Simulation summary

With SevenNet-0 (machine-learned potential), we obtain for YScTe2 (yttrium scandium telluride) (R-3m) a unit cell volume (hexagonal axes) of 330.0 Å³, a number of formula units Z of 3 and a volume per atom of 27.50 Å³.
Calculations on InB3N4 (Imm2) with DFT (LDA) yield a unit cell volume of 170.4 Å³, a number of atoms in the cell of 16 and a volume per atom of 10.65 Å³.